First-principles data

| Formula | Symmetry | Theory | Result |
|---|---|---|---|
| K$_2$Cu$_3$ZnP$_3$O$_{12}$F | No. 11 | r²SCAN+U | conventional cell volume (Z = 2) 553.1 Å³ |
| Ag$_2$Pt | No. 164 | r²SCAN | unit cell volume 48.95 Å³; number of formula units Z 1 |